Computed values

| Compound | Symmetry | Method | Remark | Magnetic moment [μB per formula unit] |
|---|---|---|---|---|
| CsAl3F10 | C2/m, #12 | r2SCAN+rVV10 | - | 0.00 |
| FeMo | Pm-3m | r2SCAN meta-GGA | another spin order may be lower | 2.14 |
| CuGeS2 | C2/m, #12 | r2SCAN meta-GGA | - | 0.00 |
| Ba2Sr3Pd | Cmcm | DFT (PBEsol) | - | 0.00 |
| Sn(OH)2 | C2/c, #15 | r2SCAN+rVV10 | - | 0.00 |
| NaBaI3 | Cm, #8 | r2SCAN meta-GGA | - | 0.00 |
| KYSiSe4 | P212121 | r2SCAN+rVV10 | - | 0.00 |
| BaZnSnAs | I4/mmm, #139 | r2SCAN+rVV10 | - | 0.00 |